LaSc$_{2}$NiRh$_{2}$Sn$_{3}$ (space group Amm2) by r²SCAN -> conventional cell volume (Z = 2) 357.1 Å³, volume per atom 19.84 Å³
CoNi3Si4 (space group Pmc21) by GGA-PBEsol -> conventional cell volume (Z = 2) 187.4 Å³, volume per atom 11.72 Å³
CuNb3O8 (space group P21/c) by RPBE -> conventional cell volume (48 atoms) 597.1 Å³
Tl$_{2}$SnS$_{3}$ (space group Pnma) by r²SCAN+rVV10 -> conventional cell volume (Z = 4) 626.2 Å³, volume per atom 26.09 Å³